Computed values

Sr2AuAl [P21/m]; r²SCAN; ⟨V_Bader⟩(Sr) 23.5 Å3; ⟨V_Bader⟩(Au) 45.8 Å3; ⟨V_Bader⟩(Al) 33.8 Å3
NbW2Mo3 [Cmmm, No. 65]; r²SCAN; ⟨V_Bader⟩(Nb) 13.8 Å3; ⟨V_Bader⟩(W) 17.4 Å3; ⟨V_Bader⟩(Mo) 15.9 Å3
hexagonal Ge2Sb2Te5; r²SCAN+rVV10; ⟨V_Bader⟩(Ge) 21.6 Å3; ⟨V_Bader⟩(Sb) 25.6 Å3; ⟨V_Bader⟩(Te) 35.5 Å3
Y3Mg3IrPtCu [P-6, No. 174]; r²SCAN; ⟨V_Bader⟩(Y) 16.5 Å3; ⟨V_Bader⟩(Mg) 7.8 Å3; ⟨V_Bader⟩(Ir) 38.8 Å3; ⟨V_Bader⟩(Pt) 38.0 Å3; ⟨V_Bader⟩(Cu) 38.5 Å3
NbPdTe2 [P21/c, No. 14]; r²SCAN+rVV10; ⟨V_Bader⟩(Pd) 17.8 Å3; ⟨V_Bader⟩(Nb) 15.3 Å3; ⟨V_Bader⟩(Te) 32.5 Å3
(NH4)2Mn(H2P2O7)2·2H2O [P-1, No. 2]; r²SCAN+U+rVV10; ⟨V_Bader⟩(N) 16.1 Å3; ⟨V_Bader⟩(H) 2.0 Å3; ⟨V_Bader⟩(Mn) 9.8 Å3; ⟨V_Bader⟩(P) 2.9 Å3; ⟨V_Bader⟩(O) 17.0 Å3
Ca3Mg2Sn4 [C2/m, No. 12]; r²SCAN; ⟨V_Bader⟩(Ca) 16.2 Å3; ⟨V_Bader⟩(Mg) 8.2 Å3; ⟨V_Bader⟩(Sn) 47.1 Å3
Cs4HClF2 [P2/m]; r²SCAN+rVV10; ⟨V_Bader⟩(Cs) 38.2 Å3; ⟨V_Bader⟩(H) 22.6 Å3; ⟨V_Bader⟩(Cl) 36.0 Å3; ⟨V_Bader⟩(F) 18.5 Å3
Tl2Ag2USe4 [C2/m, No. 12]; r²SCAN+rVV10; ⟨V_Bader⟩(Tl) 28.5 Å3; ⟨V_Bader⟩(Ag) 19.4 Å3; ⟨V_Bader⟩(U) 20.8 Å3; ⟨V_Bader⟩(Se) 29.1 Å3
Cs3Ac3PuO8 [R-3m, No. 166]; r²SCAN+U; ⟨V_Bader⟩(Cs) 34.6 Å3; ⟨V_Bader⟩(Ac) 23.6 Å3; ⟨V_Bader⟩(Pu) 17.1 Å3; ⟨V_Bader⟩(O) 17.9 Å3
PTe2O7 [Pca21, No. 29]; r²SCAN; ⟨V_Bader⟩(P) 2.8 Å3; ⟨V_Bader⟩(Te) 14.8 Å3; ⟨V_Bader⟩(O) 15.1 Å3
wurtzite GeSi [P63mc]; r²SCAN; ⟨V_Bader⟩(Ge) 23.4 Å3; ⟨V_Bader⟩(Si) 19.2 Å3
C10H6Cl3NO2S [P-1, No. 2]; r²SCAN+rVV10; ⟨V_Bader⟩(C) 8.7 Å3; ⟨V_Bader⟩(H) 6.5 Å3; ⟨V_Bader⟩(O) 16.0 Å3; ⟨V_Bader⟩(N) 15.1 Å3; ⟨V_Bader⟩(S) 21.1 Å3; ⟨V_Bader⟩(Cl) 28.3 Å3
Ca2Pd3P [R-3m]; r²SCAN; ⟨V_Bader⟩(Ca) 13.1 Å3; ⟨V_Bader⟩(Pd) 20.6 Å3; ⟨V_Bader⟩(P) 19.4 Å3
Fr2Li3At5 [C2/m, No. 12]; r²SCAN+rVV10; ⟨V_Bader⟩(Fr) 45.6 Å3; ⟨V_Bader⟩(Li) 4.4 Å3; ⟨V_Bader⟩(At) 62.8 Å3
ScNiZnIn [F-43m, No. 216]; r²SCAN; ⟨V_Bader⟩(Sc) 11.1 Å3; ⟨V_Bader⟩(Ni) 17.5 Å3; ⟨V_Bader⟩(Zn) 16.4 Å3; ⟨V_Bader⟩(In) 19.8 Å3